{"formula": "AlCo2FeC", "sg": "P4/mmm, No. 123", "xc": "r²SCAN", "density of states at the Fermi energy [per eV per atom]": 0.32}
{"formula": "AlCoCa2O5", "sg": "P1, No. 1", "xc": "r²SCAN+U", "elastic constant C11 [GPa]": 238, "elastic constant C12 [GPa]": 87.7, "elastic constant C13 [GPa]": 90.1, "elastic constant C22 [GPa]": 233, "elastic constant C23 [GPa]": 111, "elastic constant C33 [GPa]": 203}
{"formula": "Sn2SrO3", "sg": "Pcca, No. 54", "xc": "r²SCAN+rVV10 shifted to the HSE06 gap", "a-axis refractive index at 589 nm": 2.21, "refractive index at 589 nm for light polarized along b": 2.01, "refractive index n in the crystallographic c direction at λ = 589 nm": 2.13}
{"formula": "Ga7PdCa2", "sg": "P-4m2, No. 115", "xc": "r²SCAN", "Ca-site Vzz [×10²¹ V/m²]": -0.91, "calcium electric field gradient (EFG) asymmetry parameter": 0.63, "abs(CQ) for Ca [MHz]": 0.897, "position of the highest-frequency peak in the calcium NQR spectrum [MHz]": 0.184, "Pd-site Vzz [×10²¹ V/m²]": -2.37, "palladium electric field gradient (EFG) asymmetry parameter": 0.00}
{"formula": "GaAl3P2Bi2", "sg": "R3m, No. 160", "xc": "HSE", "calculated band-gap energy [eV]": 0.00}
{"formula": "Al2IrY", "sg": "Cmcm, No. 63", "xc": "r²SCAN", "volume [Å³ per atom]": 19.1}
{"formula": "Ag5CuLa6", "sg": "Cmmm, No. 65", "xc": "r²SCAN", "reflectance at a wavelength of 450 nm [%]": 47, "reflectance at a wavelength of 550 nm [%]": 52, "reflectance at a wavelength of 633 nm [%]": 52, "reflectance at a wavelength of 650 nm [%]": 53}
{"formula": "Rh3SrB2", "sg": "P6/mmm, No. 191", "xc": "r²SCAN", "real part of the dielectric function at 633 nm": -0.91, "imaginary part of the dielectric function at 633 nm": 18}
{"formula": "CoTbSi3", "sg": "I4mm, No. 107", "xc": "r²SCAN", "shear modulus G [GPa]": 78.5, "modulus of elasticity in tension [GPa]": 197, "lateral contraction ratio ν": 0.25, "density [g/cc]": 6.48, "bulk modulus [GPa]": 132, "Ranganathan–Ostoja-Starzewski anisotropy index": 0.02}
{"formula": "TlCuSbTe3", "sg": "P21/m", "case": "121Sb Mössbauer spectrum", "xc": "r²SCAN+rVV10", "chemical isomer shift of antimony with respect to InSb [mm/s]": -5.00, "quadrupole coupling eQV_zz at the Sb site [mm/s]": -1.11, "Sb-site Vzz [×10²¹ V/m²]": 2.54, "antimony electric field gradient (EFG) asymmetry parameter": 0.25}
{"formula": "BiGaPd5", "sg": "P4/mmm, No. 123", "xc": "r²SCAN", "resistivity–mean free path product along the worst axis [×10⁻¹⁶ Ω m²]": 32.6}
{"formula": "Zn5SSe3Te", "sg": "R3m, No. 160", "xc": "Stillinger-Weber (force field)", "modulus of rigidity (Hill average) [GPa]": 33.18, "polycrystalline Young's modulus (Hill) [GPa]": 87.54, "elastic tensor component C11 [GPa]": 144.7, "elastic tensor component C12 [GPa]": 66.92, "elastic tensor component C13 [GPa]": 50.03, "elastic tensor component C33 [GPa]": 113.0}